Calculated properties

Pb(001) deposited on Pd2Si(0001) by r2SCAN+rVV10 => interfacial work of separation 1.89 J/m², work of adhesion Wad (at most 2γ_metal) 0.93 J/m², wetting angle θ 0 deg, interfacial separation 2.05 Å
V9S8 [P1] by r2SCAN shifted to the HSE06 gap => zero-frequency electronic refractive index 4.42, electronic contribution to the dielectric constant 19.5, real refractive index (589 nm) 3.82, zero-frequency electronic birefringence Δn(0) 1.163, birefringence at 589 nm 0.087, photon energy at which the direct absorption coefficient reaches 1 μm⁻¹ 0.78 eV
HgCd2Se3 [Cc], fluorine at the selenium position, Wyckoff position 4a (0.37, 0.42, 0.12) by HSE06 => E(+1/0) - E_VBM 0.94 eV, E_CBM - E(+1/0) 0.00 eV
Ca3LaAg2 [Pmc21] by r2SCAN => magnetization 0.012 T, spin polarization ratio at the Fermi level -4 %
LiCuGa2Te4 [I-4] by HSE06 => theoretical minimum direct energy gap 1.84 eV, theoretical band gap with SOC 1.56 eV, theoretical min. direct gap (incl. SOC) 1.59 eV
AgPdO3 [Cmmm] by HSE06 => max abs(m) in Ag atomic spheres 0.39 μB, max abs(m) in O atomic spheres 0.24 μB
Mg4Ga5Al2 [P2/m] by r2SCAN => unscreened free-carrier plasma energy ħω_p 7.94 eV, minimum unscreened plasma energy over polarizations 7.43 eV, lowest-energy plasmon 13.65 eV, −ε1/ε2 at 633 nm 1.9, fraction of incident sunlight absorbed by an opaque specimen 14 %, luminous transmittance T_lum for a 10 nm thin film 15 %
CuZnS2 [R3m] by r2SCAN => ε2 at 3 eV excluding the intraband (Drude) term 0.75, ε2 at 5 eV excluding the intraband (Drude) term 2.5
NaZr6Co4As7 [P3m1] by r2SCAN => density ρ 6.57 g/cm³, energy above the convex hull of competing phases 23 meV/atom, crystal binding energy relative to isolated atoms 5.05 eV per atom, N(EF) 0.17 per eV per atom
RhZn [Pm-3m] by r2SCAN => rms vibrational amplitude of rhodium along a single axis at T = 298 K 0.073 Å, rms vibrational amplitude of zinc along a single axis at T = 298 K 0.076 Å
AgSnSb [F-43m] by PBEsol+D3 (remark: without LO-TO splitting) => highest phonon wavenumber at q = 0 (without LO–TO splitting) 118 cm⁻¹
UCr2Al20 [Fd-3m], (110) surface plane, outermost layer 2 Al, subsurface 5 Al by r2SCAN => work function φ 4.36 eV
TlHF2 [I4/mcm] by r2SCAN => me* 0.48 m_0
MoZnAl2 [I-4m2] by the RPA on the bulk modulus (on r2SCAN's orbitals) => RPA bulk modulus 138 GPa
In3Ga2AlAs6 [Pm], erbium at the aluminum position, substituted fraction x = 1/4 by SevenNet-l3i5+D3(BJ) (machine-learned potential) => energy of substitution -0.59 eV
Ra2In2O5 [Ima2], native radium interstitial, under the most favorable growth conditions for the defect by r2SCAN with HSE06 band edges (remark: further charges may be stable) => E_form (EF at midgap) 1.43 eV
ThNp2F11 [Ibam] by r2SCAN+U => unscreened plasma frequency 0.26 eV, root mean square (RMS) electron velocity on the Fermi surface 0.42 ×10⁵ m/s, λ × ρ0 325 ×10⁻¹⁶ Ω m², minimum unscreened plasma frequency 0.03 eV, max. plasma freq. 0.38 eV, best-axis ρλ 168 ×10⁻¹⁶ Ω m²
Sr4Ca3Sn3N2 [Cmmm], (010) surface plane, outermost layer Sr, subsurface Sn by r2SCAN => work function φ 2.12 eV
Gd5Ru19P12 [P-62m] by r2SCAN => magnetization 0.15 T, spin polarization ratio at the Fermi level 4 %
PtAsSe [P213] by r2SCAN => lightness in the CIE L*a*b* color space 71, CIELAB a* (+ red, − green) -4, CIE 1976 b* coordinate -4, CIELAB chroma C* 6
InHfTaO6 [P-31c] by r2SCAN => E_hull 98 meV/atom, crystal binding energy relative to isolated atoms 6.68 eV per atom, density ρ 8.53 g/cm³, formation energy with SOC -2.920 eV per atom
Mg2GeSiN4 [Pmn21] by r2SCAN => electronic contribution to the dielectric constant 4.40, ionic permittivity 4.06, refractive index (RI) 2.10, optical anisotropy Δn 0.101, normal-incidence reflectivity from ε∞ 0.126, αel 11.3 Å³ per formula unit
Ba2AuGa2 [C2/c] by r2SCAN => DOS(EF) (with SOC) 0.44 per eV per atom
In2Al2AsP3 [P3m1] by PBEsol => minimum optical phonon frequency ω_min at the Γ point (imaginary modes negative) 39.21 cm⁻¹
GdGaCl [P-3m1] by Boltzmann equation in r2SCAN+rVV10 (remark: without scattering by electrons or spins) => highest-to-lowest directional ratio of lattice thermal conductivity κl at 300 K obtained by solving the BTE with r2SCAN force constants 9.99, lattice thermal conductivity along the least conductive direction at 300 K (BTE, r2SCAN) 0.91 W m-1 K-1, r²SCAN+rVV10 κl,avg at T = 300 K 6.37 W m-1 K-1
GaAlO2 [R-3m], temp. 600 K by r2SCAN (remark: These force constants put the top of the spectrum at 736 cm⁻¹, where frozen waves give 822, so the fit is doubtful) => median free path of the heat carriers 14 nm, median group velocity of heat-carrying phonons 4.9 km s⁻¹, median phonon lifetime (heat-carrying modes) 2.5 ps
Co5GaAl4 [P4/mmm] by r2SCAN => rms vibrational amplitude of cobalt along a single axis at T = 298 K 0.059 Å, rms vibrational amplitude of gallium along a single axis at T = 298 K 0.061 Å, rms vibrational amplitude of aluminum along a single axis at T = 298 K 0.062 Å
Y4GaSn3 [Pmm2] by r2SCAN => ε2 at 0.5 eV excluding the intraband (Drude) term 26, ε2 at 0.75 eV excluding the intraband (Drude) term 26, ε2 at 1 eV excluding the intraband (Drude) term 18, ε2 at 1.25 eV excluding the intraband (Drude) term 13, ε2 at 1.5 eV excluding the intraband (Drude) term 13, ε2 at 2 eV excluding the intraband (Drude) term 14
Zn3CoFe8O16 [P-4m2] by Boltzmann equation in r2SCAN+U => mean relative phonon linewidth at 300 K (r2SCAN+U) 1.9 %
CdPaPuO6 [P42nm] by r2SCAN+U => magnetization M 0.33 μB per atom
cubic Li3Sb, +2.4% shear, axes [110] and [001] by r2SCAN => minimum optical phonon frequency ω_min at the Γ point (imaginary modes negative) 151.7 cm⁻¹
Hg2Cd2S3Te [R3m] by PET-OMat-S (machine-learned potential) => formation energy from the elements -0.36 eV per atom